[PBE] ordered Ge0.5Si0.5O2 in P-42_1m, #113, (100) facet, 6.5 Å thick: surface electron affinity χ = 5.40 eV
[HSEsol] ordered W0.5Mo0.5S2, 2D sheet, biaxial in-plane strain ε = +1.5%: electron affinity χ = 4.12 eV
[PBEsol] GaAl2P3 in P3m1, #156, (11-20) facet, 3.9 Å thick: surface electron affinity χ = 3.86 eV
[PBEsol] In2GaAl2P5 in R3m, #160, (11-20) facet, 8.0 Å thick: surface electron affinity χ = 4.21 eV
[PBE0@PBE] Mg3P2 in Pn-3m, #224, (111) facet, 3.5 Å thick: surface electron affinity χ = 2.37 eV
[r²SCAN] zinc blende Si0.5Ge0.5 in F-43m, #216, (110) facet, H-passivated thin film, t = 15.8 Å: surface electron affinity χ = 3.46 eV
[PBEsol] WMo2S3Se3 in Cm, #8, 2D sheet, layer number N = 1 (remark: doubtful): surface electron affinity χ = 3.78 eV
[PBE] α-quartz-type CO2, (0001) facet, 7.7 Å thick: surface electron affinity χ = 3.85 eV